First-principles data

Calculations on a (201̄) slab of monoclinic Bi₂AsS₂ (C2/m) (Bi-terminated, with S beneath) with r2SCAN+rVV10 yield a scalar surface stress ½ Tr f (positive if tensile) of 0.0 N/m.
With r²SCAN, we obtain for a (201) slab of orthorhombic MgTi₃N₄ (Cmmm) (MgTi₃N₄-terminated, with MgTi₃N₄ beneath) a scalar surface stress ½ Tr f (positive if tensile) of 3.6 N/m.
Calculations on the (01-12) surface of Sc3C (R-3m) (ending in Sc over ScC) with r²SCAN yield a scalar surface stress ½ Tr f (positive if tensile) of 1.2 N/m.
With r²SCAN, we obtain for a (100) slab of tetragonal CoNiSi₄ (P4/mmm) (terminated by half a layer of NiSi₂, with CoSi₂ beneath) a scalar surface stress ½ Tr f (positive if tensile) of 1.7 N/m.
Calculations on a (100) slab of Heusler TmAu₂In (terminated by half a layer of Au, with TmIn beneath) with r²SCAN yield a scalar surface stress ½ Tr f (positive if tensile) of 0.6 N/m.
Calculations on a (011) slab of orthorhombic LuCu₂ (Imma) (LuCu-terminated, with Cu beneath) with r²SCAN yield a scalar surface stress ½ Tr f (positive if tensile) of 0.7 N/m.
Calculations on a (201̄) slab of monoclinic Ru₂Si (C2/m) (RuSi-terminated, with Ru beneath) with r²SCAN yield a scalar surface stress ½ Tr f (positive if tensile) of 4.2 N/m.
With r²SCAN, we obtain for a (100) slab of cubic TbCu₄Ag (F4̄3m) (terminated by half a layer of Ag, with 2 Cu beneath) a scalar surface stress ½ Tr f (positive if tensile) of 0.8 N/m.
With r²SCAN, we obtain for the (100) surface of Ta4Rh5 (I4/mmm) (ending in half a plane of Ta2Rh over 2 Rh) a scalar surface stress ½ Tr f (positive if tensile) of 3.2 N/m.
With r²SCAN, we obtain for a (101̄0) slab of hexagonal Y₃FeGa₃Ge₂ (P6̄2m) (Y-terminated, with Ge beneath) a scalar surface stress ½ Tr f (positive if tensile) of 0.7 N/m.
Calculations on a (130) slab of orthorhombic Ti₃WIr₂ (Cmmm) (terminated by half a layer of Ti, with WIr₂ beneath) with r²SCAN yield a scalar surface stress ½ Tr f (positive if tensile) of 2.8 N/m.
Calculations on the (10-10) surface of Tb6FeSb2 (P-62m) (ending in Tb over Sb) with r2SCAN+rVV10 yield a scalar surface stress ½ Tr f (positive if tensile) of 0.1 N/m.
With r²SCAN, we obtain for a (112̄0) slab of rhombohedral Sr₄RhO₆ (R3̄c) (terminated by 2 Sr, with 2 O beneath) a scalar surface stress ½ Tr f (positive if tensile) of 0.1 N/m.
Calculations on a (112) slab of tetragonal ZrCuGeP (P4/nmm) (P-terminated, with Zr₂Cu₂Ge₂ beneath) with r²SCAN yield a scalar surface stress ½ Tr f (positive if tensile) of 2.2 N/m.
With r²SCAN, we obtain for a (001) slab of monoclinic Na₂Cu₂ZrS₄ (C2/m) (Na-terminated, with S beneath) a scalar surface stress ½ Tr f (positive if tensile) of -0.2 N/m.
With r²SCAN, we obtain for a (101̄1) slab of rhombohedral Hf₂GaN (R3̄m) (terminated by half a layer of Ga, with Hf beneath) a scalar surface stress ½ Tr f (positive if tensile) of 1.8 N/m.